Y₅Mg [P-6m2] / HSE06 / volume of the unit cell 196.4 Å³ / number of formula units Z 1
ordered Sc₃P₂Se₀.₅S₀.₅ [C2] / PET-MAD-S 1.6 (machine-learned potential) / volume of the unit cell 452.4 Å³ / number of atoms in the cell 24